First-principles data

r2SCAN meta-GGA predicts that LiOsSn2O6 (Fm-3m, cubic) has a cell volume V of 475.1 Å³ and a number of atoms in the cell of 40.
rev-vdW-DF2 predicts that vulcanite CuTe (Pmmn, orthorhombic) has a cell volume V of 90.76 Å³ and a number of formula units Z of 2.
DFT-LDA gives Ti2CTe2 (I4/mmm, tetragonal) a cell volume V of 213.8 Å³, a number of atoms in the cell of 10 and a volume per atom of 21.38 Å³.
rVV10 gives InGa5Te4S2 (Cm, monoclinic) a cell volume V (24 atoms) of 704.0 Å³.